DFT results

We ran r2SCAN+rVV10 on amorphous As45Te55 (remark: a learned potential made the glass) and found that its vibrational entropy at 300 K is 5.57 k_B per atom and its zero-point energy is 21.1 meV/atom.
We ran PBEsol+DMFT on the (10-10) surface of Y2Co3Ge in P63/mmc (4.5 Å film) and found that its electronic heat capacity coefficient γ is 63.42 mJ/(mol K²).
We ran PBEsol+DMFT on the strontium nickel aluminum germanide SrNiAlGe2 in I4mm and found that its electronic heat capacity coefficient γ is 3.835 mJ/(mol K²).
We ran r2SCAN on V2Pd3Pt intermetallic in Pmm2 and found that its energy above hull is 11 meV/atom, its cohesive energy is 4.95 eV/atom, its states at Fermi level is 0.59 per eV per atom, its unenhanced Sommerfeld coefficient is 8.40 mJ/(mol K²), its density is 11.81 g/cm³ and its formation energy with spin-orbit coupling is -0.395 eV/atom.
We ran r2SCAN+U on the manganese neptunium oxide MnNpO4 in Cmmm and found that its energy above hull is 79 meV/atom, its states at Fermi level is 0.16 per eV per atom, its unenhanced Sommerfeld coefficient is 2.22 mJ/(mol K²), its density is 7.82 g/cm³ and its states at Fermi level with spin-orbit coupling is 0.15 per eV per atom.
When HfZrNi2Ge4 in P4mm is calculated with PBEsol+DMFT, the electronic heat capacity coefficient γ is 11.400 mJ/(mol K²).
When ordered Hf0.5Ti0.5Au in C2/m (+3.6% [100] uniaxial strain) is calculated with PBEsol+DMFT, the electronic heat capacity coefficient γ is 13.128 mJ/(mol K²).
When Sr2PtSn6 in Amm2 is calculated with r2SCAN, the energy above hull is 50 meV/atom, the cohesive energy is 3.72 eV/atom, the states at Fermi level is 0.37 per eV per atom, the unenhanced Sommerfeld coefficient is 7.92 mJ/(mol K²), the density is 6.90 g/cm³ and the formation energy with spin-orbit coupling is -0.505 eV/atom.